Simulation summary

* monoclinic Mn2AuBr8 (space group C2/m): r2SCAN+U+rVV10 volume of the unit cell (Z = 2) 660.0 Å³, volume per atom 30.00 Å³
* monoclinic KNa2RhF6 (space group P2_1/c): r²SCAN unit cell volume (20 atoms) 287.4 Å³, volume per atom 14.37 Å³